DFT results

Calculations on Sr3ZrHf2O9 (space group Cmmm) with PW91 yield a unit cell volume (Z = 2) of 431.1 Å³ and a volume per atom of 14.37 Å³.
Calculations on orthorhombic Co5 Fe3 (space group Pmmm) with PET-OMat-S (machine-learned potential) yield a unit cell volume (Z = 1) of 90.75 Å³.
Calculations on half-Heusler YAuSn (space group F-43m) with PBE yield a unit cell volume (Z = 4) of 306.1 Å³.
With r2SCAN, we obtain for tetragonal Co1 Ga1 Zr4 (space group P4/mcc) a unit cell volume (Z = 2) of 233.6 Å³.
With vdW-DF2, we obtain for YAB (YAl3(BO3)4) (space group R32) a unit cell volume (hexagonal axes) of 570.0 Å³ and a number of atoms in the cell of 60.
With r²SCAN+U, we obtain for cubic F6 Fe1 K1 Na1 Rb1 (space group F-43m) a unit cell volume of 586.8 Å³ and a number of atoms in the cell of 40.
With LDA, we obtain for tetragonal Co1 Fe3 S4 (space group I-42m) a unit cell volume (Z = 2) of 240.3 Å³ and a volume per atom of 15.02 Å³.
With r²SCAN+rVV10, we obtain for TaIrS4 (space group Pmn21) a unit cell volume (24 atoms) of 464.2 Å³.
With r2SCAN, we obtain for Ruddlesden-Popper Ba3Zr2S7 (space group P42/mnm) a unit cell volume (48 atoms) of 1294 Å³ and a volume per atom of 26.95 Å³.
Calculations on orthorhombic Cs2 Fe1 S4 Ti1 (space group Fddd) with r²SCAN+rVV10 yield a unit cell volume (Z = 8) of 1918 Å³ and a volume per atom of 29.97 Å³.
With r2SCAN, we obtain for hexagonal Ag4 Mg5 (space group P63/mcm) a unit cell volume (Z = 2) of 336.8 Å³.
With PET-OMAD-S (machine-learned potential), we obtain for 3C-SiC (space group F-43m) a unit cell volume of 82.76 Å³ and a number of formula units Z of 4.